Computed values

Task: estimate the r²SCAN result for cubic ScRhCuAl [#216].
Answer: L* 67, CIELAB red-green coordinate a* 17, yellowness (b*) -4 and CIELAB chroma 17

Task: estimate the r²SCAN result for cubic MgZrRhIr [#216].
Answer: L* 74, CIELAB red-green coordinate a* 2, yellowness (b*) 11 and CIELAB chroma 11

Task: estimate the r²SCAN result for tetragonal LaGa2 [#141].
Answer: L* 74, CIELAB red-green coordinate a* -1, yellowness (b*) 0.00 and CIELAB chroma 1

Q: What does r²SCAN give for hexagonal Ba2CaAg6 [#191]?
A: The L* is 82, the CIELAB red-green coordinate a* is -2, the yellowness (b*) is 5 and the CIELAB chroma is 5.

Q: What does r²SCAN give for orthorhombic Y3Pd5Si [#74]?
A: The L* is 75, the CIELAB red-green coordinate a* is 2, the yellowness (b*) is 6 and the CIELAB chroma is 7.

Task: estimate the r²SCAN result for cubic Sc3PtC [#221].
Answer: L* 72, CIELAB red-green coordinate a* 3, yellowness (b*) 0.00 and CIELAB chroma 3

Task: estimate the r²SCAN result for LaOs2B2 [Fddd].
Answer: L* 77, CIELAB red-green coordinate a* -3, yellowness (b*) 9 and CIELAB chroma 9

Task: estimate the r²SCAN result for tetragonal Ca2AgZn4Al3 [#115].
Answer: L* 80, CIELAB red-green coordinate a* 9, yellowness (b*) 4 and CIELAB chroma 10

Task: estimate the r²SCAN result for tetragonal Y2HfP3 [#139].
Answer: L* 64, CIELAB red-green coordinate a* 0.00, yellowness (b*) -4 and CIELAB chroma 4

Task: estimate the r²SCAN result for orthorhombic YMg6Ni6 [#71].
Answer: L* 80, CIELAB red-green coordinate a* 6, yellowness (b*) 7 and CIELAB chroma 10

Q: What does r²SCAN give for tetragonal Ta3Nb2Pt [#123]?
A: The L* is 83, the CIELAB red-green coordinate a* is 0.00, the yellowness (b*) is 8 and the CIELAB chroma is 9.

Task: estimate the r²SCAN result for Zr3RhIrIn3 [P-6].
Answer: L* 80, CIELAB red-green coordinate a* 0.00, yellowness (b*) 5 and CIELAB chroma 5

Q: What does r²SCAN give for NbPd6Bi [P4/mmm]?
A: The L* is 82, the CIELAB red-green coordinate a* is -1, the yellowness (b*) is 3 and the CIELAB chroma is 3.

Task: estimate the r²SCAN result for orthorhombic MgAg3Sn [#63].
Answer: L* 85, CIELAB red-green coordinate a* 1, yellowness (b*) 1 and CIELAB chroma 2

Q: What does r²SCAN give for orthorhombic SrCaPt2Zn [#44]?
A: The L* is 71, the CIELAB red-green coordinate a* is -2, the yellowness (b*) is 2 and the CIELAB chroma is 3.

Task: estimate the r²SCAN result for tetragonal SrRh2GeSi [#129].
Answer: L* 77, CIELAB red-green coordinate a* 5, yellowness (b*) 6 and CIELAB chroma 8

Q: What does r²SCAN give for orthorhombic La3Ag9Al2 [#71]?
A: The L* is 84, the CIELAB red-green coordinate a* is -2, the yellowness (b*) is 6 and the CIELAB chroma is 7.

Task: estimate the r²SCAN result for Pt5CdSb [P4/mmm].
Answer: L* 86, CIELAB red-green coordinate a* -1, yellowness (b*) 3 and CIELAB chroma 3

Q: What does r²SCAN give for tetragonal HfZrSb [#129]?
A: The L* is 76, the CIELAB red-green coordinate a* is 1, the yellowness (b*) is 0.00 and the CIELAB chroma is 1.

Task: estimate the r²SCAN result for hexagonal Y3C2Bi [#194].
Answer: L* 70, CIELAB red-green coordinate a* -5, yellowness (b*) 1 and CIELAB chroma 5

Q: What does r²SCAN give for rhombohedral Co3Cu [#166]?
A: The L* is 83, the CIELAB red-green coordinate a* is 1, the yellowness (b*) is 4 and the CIELAB chroma is 4.

Task: estimate the r²SCAN result for orthorhombic VWMo4 [#65].
Answer: L* 80, CIELAB red-green coordinate a* 0.00, yellowness (b*) 0.00 and CIELAB chroma 1

Q: What does r²SCAN give for SrPdAgSb2 [P4/nmm]?
A: The L* is 60, the CIELAB red-green coordinate a* is 10, the yellowness (b*) is -10 and the CIELAB chroma is 14.

Q: What does r²SCAN give for tetragonal Li2Mg2NiIrSn2 [#115]?
A: The L* is 69, the CIELAB red-green coordinate a* is 4, the yellowness (b*) is 8 and the CIELAB chroma is 9.